Calculated properties

r²SCAN run on tetragonal Li2SnF6 in P42/mnm finished: constant-volume heat capacity at 50 K = 28.8 J/(mol K), constant-volume heat capacity at 100 K = 81.9 J/(mol K), constant-volume heat capacity at 200 K = 152.1 J/(mol K), constant-volume heat capacity at 298 K = 183.6 J/(mol K), constant-volume heat capacity at 600 K = 212.4 J/(mol K), constant-volume heat capacity at 1000 K = 220.5 J/(mol K)
r²SCAN+rVV10 run on Mn2GeSe4 in I-42m finished: constant-volume heat capacity at 50 K = 63.0 J/(mol K), constant-volume heat capacity at 100 K = 114.8 J/(mol K), constant-volume heat capacity at 200 K = 154.0 J/(mol K), constant-volume heat capacity at 298 K = 164.5 J/(mol K), constant-volume heat capacity at 600 K = 172.2 J/(mol K), constant-volume heat capacity at 1000 K = 173.6 J/(mol K)
r²SCAN run on monoclinic BaSeO4 in P21/c finished: constant-volume heat capacity at 50 K = 34.8 J/(mol K), constant-volume heat capacity at 100 K = 64.8 J/(mol K), constant-volume heat capacity at 200 K = 95.4 J/(mol K), constant-volume heat capacity at 298 K = 113.4 J/(mol K), constant-volume heat capacity at 600 K = 136.8 J/(mol K), constant-volume heat capacity at 1000 K = 144.6 J/(mol K)
r²SCAN run on half-Heusler DyNiBi finished: constant-volume heat capacity at 50 K = 31.2 J/(mol K), constant-volume heat capacity at 100 K = 57.6 J/(mol K), constant-volume heat capacity at 200 K = 69.9 J/(mol K), constant-volume heat capacity at 298 K = 72.6 J/(mol K), constant-volume heat capacity at 600 K = 74.1 J/(mol K), constant-volume heat capacity at 1000 K = 74.7 J/(mol K)